First-principles data

formula; symmetry; functional; offset of the lowest direct gap above the band gap calculated with DD-RSH-CAM [eV]
AgAlTe2; #72; DD-RSH-CAM with spin-orbit coupling; 0.00
CaBeO2; #122; DD-RSH-CAM; 0.00
CaZn2Te3; #9; DD-RSH-CAM with spin-orbit coupling; 0.00
Li3Zn2Be8B3O16; P-4; DD-RSH-CAM with spin-orbit coupling; 0.00
CaGa2P2; P63/mmc; DD-RSH-CAM with spin-orbit coupling; 0.84
ZnSiAs2; #115; DD-RSH-CAM with spin-orbit coupling; 0.14
Tl2HgSiSe4; #121; DD-RSH-CAM with spin-orbit coupling; 0.01